DFT results

DFT-PBEsol gives orthorhombic Fe3CoPtNi [Amm2, No. 38] (remark: another spin order may be lower) a net magnetic moment of 10.18 μB per formula unit.
DFT (r2SCAN) predicts that cubic ScCo3B [Pm-3m, No. 221] has a net magnetic moment of 1.11 μB/formula unit.
DFT (r2SCAN) gives rhombohedral HgGeF6 [R-3, No. 148] a magnetic moment per formula unit of 0.00 μB.
hybrid DFT (HSE06) gives orthorhombic HgZn3S4 [Pmn21, No. 31] a total spin moment per formula unit of 0.00 μB.
DFT (r2SCAN) predicts that YbPtSb [F-43m] has a magnetic moment of 0.00 μB per formula unit.
r2SCAN+rVV10 gives orthorhombic Ba2CrS3 [Pnma, No. 62] a magnetic moment of 0.00 μB/formula unit.
DFT (r2SCAN) gives monoclinic CrNp8S17 [C2/m, No. 12] a total magnetic moment of 28.00 μB per formula unit.
DFT-PBE predicts that orthorhombic V2O3 (vanadium trioxide) [Pnma, No. 62] (remark: another spin order may be lower) has a net magnetic moment of 3.19 μB per formula unit.